{"compound": "MoCrCo", "space_group": "Imma", "method": "DFT (r2SCAN)", "net moment [μB/formula unit]": 0.00}
{"compound": "FeCo₃Ge", "space_group": "Cmcm, no. 63", "method": "DFT (r2SCAN)", "net moment [μB/formula unit]": 7.60}
{"compound": "W₂RhZn", "space_group": "Pmma, no. 51", "method": "DFT (r2SCAN)", "net moment [μB/formula unit]": 0.00}
{"compound": "Cs₂BaCu₂F₇", "space_group": "I4/mmm, no. 139", "method": "DFT (r2SCAN)", "net moment [μB/formula unit]": 0.00}
{"compound": "NaV₃Ni₂O₈", "space_group": "Cm, no. 8", "method": "PBE+U", "remark": "another spin order may be lower", "net moment [μB/formula unit]": 2.00}
{"compound": "FeB₂", "space_group": "P6/mmm, no. 191", "method": "DFT (LDA)", "net moment [μB/formula unit]": 0.54}
{"compound": "InGa₂As₃", "space_group": "Cmc2₁, no. 36", "method": "r²SCAN+rVV10", "net moment [μB/formula unit]": 0.00}
{"compound": "NiAl₄O₇", "space_group": "Cmcm, no. 63", "method": "PBE+U", "remark": "another spin order may be lower", "net moment [μB/formula unit]": 2.00}
{"compound": "Li₂GaAlO₄", "space_group": "P2/m, no. 10", "method": "DFT (r2SCAN)", "net moment [μB/formula unit]": 0.00}
{"compound": "Fe₂Ni", "space_group": "I4/mmm, no. 139", "method": "DFT (r2SCAN)", "net moment [μB/formula unit]": 6.28}
{"compound": "YAgO₂", "space_group": "P6₃/mmc, no. 194", "method": "DFT (r2SCAN)", "net moment [μB/formula unit]": 0.00}
{"compound": "Cr3Fe3Bi2", "space_group": "P-6m2", "method": "DFT-PBEsol", "remark": "another spin order may be lower", "net moment [μB/formula unit]": 7.14}
{"compound": "GeNbTe6", "space_group": "Pm", "method": "r²SCAN+D4", "net moment [μB/formula unit]": 0.00}
{"compound": "Zr4TeO11", "space_group": "P-1", "method": "hybrid DFT (HSE06)", "net moment [μB/formula unit]": 0.00}
{"compound": "CdAl2GeAs4", "space_group": "I-42m", "method": "DFT (r2SCAN)", "net moment [μB/formula unit]": 0.00}
{"compound": "Na2TlFeF6", "space_group": "P21/c", "method": "PBE+U", "remark": "another spin order may be lower", "net moment [μB/formula unit]": 5.0}
{"compound": "Sillén-type BaBiO2Br", "space_group": "Cmcm", "method": "r²SCAN+rVV10", "net moment [μB/formula unit]": 0.00}
{"compound": "Cs2CaFeHf2F14", "space_group": "Amm2", "method": "r²SCAN+U", "remark": "the magnetic order is undecided", "net moment [μB/formula unit]": 4.0}
{"compound": "Co2FeAl", "space_group": "P4/mmm", "method": "DFT-PBEsol", "net moment [μB/formula unit]": 4.82}
{"compound": "BiVTe₄", "space_group": "P6̄m2, no. 187", "method": "r²SCAN+rVV10", "remark": "another spin order may be lower", "net moment [μB/formula unit]": 1.12}
{"compound": "Fe₂Pt₂Ni", "space_group": "I4mm, no. 107", "method": "revTPSS", "remark": "another spin order may be lower", "net moment [μB/formula unit]": 6.86}
{"compound": "Ni₁₁CuSn₂Te₄", "space_group": "P4mm, no. 99", "method": "DFT (r2SCAN)", "remark": "the magnetic order is undecided", "net moment [μB/formula unit]": 0.87}
{"compound": "SrCa₂Mg", "space_group": "P4mm, no. 99", "method": "DFT (r2SCAN)", "net moment [μB/formula unit]": 0.00}
{"compound": "Fe₄Co", "space_group": "I4/m, no. 87", "method": "BLYP", "net moment [μB/formula unit]": 11.81}
{"compound": "Fe₅NiGa₂", "space_group": "I4/mmm, no. 139", "method": "hybrid DFT (HSE06)", "remark": "another spin order may be lower", "net moment [μB/formula unit]": 15.23}
{"compound": "GeSbTe₂I", "space_group": "R3̄m, no. 166", "method": "r²SCAN+rVV10", "net moment [μB/formula unit]": 0.00}
{"compound": "Cr₅VO₁₀", "space_group": "P1, no. 1", "method": "r²SCAN+U", "remark": "the magnetic order is undecided", "net moment [μB/formula unit]": 15.00}
{"compound": "GdIn₆GaSe₂₀", "space_group": "P2, no. 3", "method": "r²SCAN+rVV10", "net moment [μB/formula unit]": 0.00}
{"compound": "Cr₂RhPt", "space_group": "Pmm2, no. 25", "method": "DFT (r2SCAN)", "net moment [μB/formula unit]": 0.00}
{"compound": "WRu₂Os", "space_group": "Pmmn, no. 59", "method": "DFT (r2SCAN)", "net moment [μB/formula unit]": 0.00}
{"compound": "TiO₂", "space_group": "Pnma, no. 62", "method": "DFT (r2SCAN)", "net moment [μB/formula unit]": 0.00}
{"compound": "YNiFeO4", "space_group": "P-1", "method": "DFT (r2SCAN)", "net moment [μB/formula unit]": 0.00}